NaMnSi (P4/nmm, No. 129)
functional: r2SCAN
volume of the unit cell (Z = 2): 120.4 Å³
volume per atom: 20.07 Å³

NaAuF4 (I4/mcm, No. 140)
functional: PBE
volume of the unit cell (24 atoms): 360.6 Å³

Be2Al2Si2P3N3 (P1, No. 1)
functional: PBEsol
volume of the unit cell (12 atoms): 150.8 Å³
volume per atom: 12.57 Å³

Au2WS4 (P-42m)
functional: MACE-MPA-0+D3(BJ) (machine-learned potential)
volume of the unit cell (Z = 1): 156.7 Å³